| crystal | space group | theory | result |
|---|---|---|---|
| MgCoO2H2Cl2 | P3m1, trigonal | r2SCAN+U+rVV10 | main component Vzz of the EFG tensor at Mg 1.29 ×10²¹ V/m²; asymmetry parameter η of the Mg EFG tensor 0.00; Mg NQCC (absolute value) 6.20 MHz; highest zero-field quadrupole resonance frequency of the Mg nuclei 1.86 MHz; main component Vzz of the EFG tensor at Co 8.36 ×10²¹ V/m²; asymmetry parameter η of the Co EFG tensor 0.00 |
| strontium lanthanum bismuth oxide Sr4La2Bi3O2 | I4/mmm, tetragonal | r2SCAN+rVV10 | absorption cross section per unit volume of a small sphere in water from 400 to 700 nm 9.2 μm²/μm³; absorption cross section per unit volume of a small sphere in water from 700 to 1350 nm 2.1 μm²/μm³ |